Mg5In4 [P63/mcm]; r2SCAN; energy above hull (E_hull) 53 meV/atom; E_coh 2.10 eV per atom; electronic density of states at the Fermi level N(E_F) 0.37 per eV per atom; band value of the electronic specific heat coefficient 7.83 mJ/(mol K²); mass per unit volume 4.63 g/cm3